DFT results

When C2H3CuO2 in #11 is calculated with r2SCAN+rVV10, the energy above the ground-state hull is 153 meV per atom, the crystal binding energy relative to isolated atoms is 4.61 eV/atom and the mass density is 2.80 g/cm^3.

We ran r2SCAN on turquoise (CuAl6(PO4)4(OH)8·4H2O) and found that its energy above the ground-state hull is 0.0 meV per atom, its crystal binding energy relative to isolated atoms is 4.89 eV/atom and its mass density is 2.95 g/cm^3. In the lab, CuAl6(PO4)4(OH)8·4H2O (P-1) shows a density of 2.7 g/cm³ (turquoise, specific gravity of mineral).

We ran r2SCAN+rVV10 on C21H15NS2 in #2 and found that its energy above the ground-state hull is 193 meV per atom, its crystal binding energy relative to isolated atoms is 5.29 eV/atom and its mass density is 1.42 g/cm^3.

When PuHCl in R-3m is calculated with r2SCAN+rVV10, the energy above the ground-state hull is 40 meV per atom, the crystal binding energy relative to isolated atoms is 3.89 eV/atom, the mass density is 7.79 g/cm^3 and the energy of formation including the spin-orbit interaction is -1.408 eV/atom.

When Fe3Li2O8Sn in #9 is calculated with r2SCAN+U, the energy above the ground-state hull is 44 meV per atom, the mass density is 4.85 g/cm^3 and the energy of formation including the spin-orbit interaction is -1.798 eV/atom.

We ran r2SCAN+rVV10 on C21H24O8S2 in #1 and found that its energy above the ground-state hull is 245 meV per atom, its crystal binding energy relative to isolated atoms is 4.76 eV/atom and its mass density is 1.49 g/cm^3.

When CoCu2DyO7Ra2 in #47 is calculated with r2SCAN+U (remark: 4f levels left out), the energy above the ground-state hull is 28 meV per atom, the mass density is 8.33 g/cm^3 and the μ_net without 4f moments is 0.00 μB per formula unit.

We ran r2SCAN+U on Bi11Co2O20 in P1 and found that its energy above the ground-state hull is 53 meV per atom, its mass density is 8.59 g/cm^3 and its energy of formation including the spin-orbit interaction is -1.146 eV/atom.